orthorhombic Au2GeTe3 (Imm2) by r²SCAN+rVV10 => formation energy relative to the convex hull 96 meV/atom, E_coh per atom 3.18 eV atom⁻¹, total DOS at the Fermi energy 0.24 per eV per atom, band value of the electronic specific heat coefficient 3.36 mJ/(mol K²), density 7.86 g/cm3, E_form (SOC) 0.026 eV atom⁻¹